Computed values

Compound & Symmetry & System & Theory & Remark & Result & experiment \\
\hline
Ca5InAl2 & I4/mcm & (110) surface, ending in half a plane of Ca over Ca2In2 and, on the other side, ending in half a plane of Ca over Al & r2SCAN meta-GGA & - & average surface energy of the two slab faces 0.80 J m-2; average isotropic surface stress (positive = tensile) 0.2 N/m & - \\
As2SO6 & #18 & Cr_As center, in the growth environment that most promotes this defect & r2SCAN+rVV10 with HSE06 band edges & - & charge-state +1 formation energy (EF at the VB maximum) 1.27 eV; charge-state 0 formation energy (EF at the VB maximum) 2.24 eV; charge-state -1 formation energy (EF at the VB maximum) 5.74 eV; charge-state -2 formation energy (EF at the VB maximum) 10.62 eV & - \\
MgZn4SSe4 & R3m & -1.5% biaxial strain in the (10-10) plane & HSE06 hybrid DFT & - & calculated bandgap 2.62 eV & - \\
monoclinic silicon pyrophosphate & #14 & - & r2SCAN meta-GGA & - & gravimetric heat capacity at constant volume (298 K) 0.707 J/g·K & - \\
TiSi2-type Al2Ru & - & - & r2SCAN meta-GGA & - & pressure derivative of the band gap 2.0 meV/GPa; calculated ∂Eg/∂(ln V) -0.37 eV; calculated logarithmic volume derivative of the minimum direct bandgap -1.75 eV; B 183 GPa & - \\
Al3Hf2 & #43 & neutral V_Al center, Wyckoff 8a, (x, y, z) = (0, 0, 0.13), Al-rich chemical potentials & r2SCAN meta-GGA & - & formation energy before geometry optimization 2.81 eV & - \\
SrCaSn2P2 & P4mm & - & r2SCAN+rVV10 & - & electric field gradient Vzz at Sr 8.73 ×10²¹ V/m²; electric field gradient asymmetry η at the strontium nucleus 0.00; Sr quadrupolar coupling constant CQ (absolute value) 64.4 MHz; highest zero-field quadrupole resonance frequency of the Sr nuclei 10.7 MHz; electric field gradient Vzz at Ca 2.99 ×10²¹ V/m²; electric field gradient asymmetry η at the calcium nucleus 0.00 & - \\
2H-tungsten disulfide & #194 & - & r2SCAN+rVV10 & - & calculated bandgap 1.13 eV & band gap 1.4 eV (bulk, indirect) \\
Li2NaAs & #160 & - & r2SCAN meta-GGA & - & mean atomic volume 20.7 A^3/atom & - \\
cubic sodium antimonide & - & under uniaxial strain of -0.5% in the [001] direction & revM06 & - & calculated minimum vertical band gap 2.676 eV; strain energy 0.096 meV/atom; uniaxial normal stress (compression negative) -0.064 GPa & Na3Sb (hexagonal, P63/mmc): band gap 1.1 eV (n-type photocathode) \\
ZrTl3F7 & #160 & - & r2SCAN meta-GGA & - & average QTAIM atomic volume of Tl 29.6 Å^3; average QTAIM atomic volume of Zr 9.8 Å^3; average QTAIM atomic volume of F 15.2 Å^3 & - \\
MgSiAsP & #9 & V_Si center & HSE06 hybrid DFT & further charges may be stable & (+2/0) defect level above the top of the valence band 0.71 eV; (+2/0) defect level below the bottom of the conduction band 1.16 eV; (0/-2) defect level above the top of the valence band 1.79 eV; (0/-2) defect level below the bottom of the conduction band 0.08 eV & - \\
ordered Sb2Se1.5S1.5 & #11 & V_Se center, 2e site (0.82, 0.25, 0.71) & r2SCAN+rVV10 with HSE06 band edges & further charges may be stable & no-phonon line energy for electron trapping by the defect in charge state +1 0.80 eV; relaxation energy E_rel (electron capture, initial charge +1) 0.75 eV; average vibrational quantum for electron capture by a centre of charge +1 11 meV; lower limit of the Huang-Rhys parameter for electron capture at q = +1 70.1; classical energy barrier to non-radiative electron capture by the defect in charge state +1 0.00 eV & - \\
SnCo2LaN & #63 & - & r2SCAN meta-GGA & - & max. atomic-sphere spin moment ms 1.11 Bohr magnetons; energy of the most stable non-altermagnetic spin configuration with respect to the most stable altermagnetic one -52 meV per magnetic atom & - \\
GeTeSe & Immm & electrons & r2SCAN+SOC & The undoped crystal's own electrons and holes change the coefficient by 10 μV/K or more up to 10²¹ per cm³ at 300 K, up to 10²¹ at 600 K and up to 10²¹ at 900 K, and the second set's often at heavier doping and lower temperature too. Those values, of which some even have their sign reversed, hang on the overlap, and on giving electrons and holes the same relaxation time. r2SCAN can close a real gap & maximum power factor per unit relaxation time (PF/τ) at room temperature 1.1 ×10¹⁰ W/(m K² s); maximum power factor per unit relaxation time (PF/τ) at 600 K 4.3 ×10¹⁰ W/(m K² s); maximum power factor per unit relaxation time (PF/τ) at 900 K 8.0 ×10¹⁰ W/(m K² s) & - \\
CaTa2O6 & Pmma & (100) surface & r2SCAN meta-GGA & about 0.3 eV more on a face of like energy & depth of the valence band maximum below the vacuum level in semilocal DFT 5.23 eV; surface electron affinity at the semilocal level 1.93 eV & - \\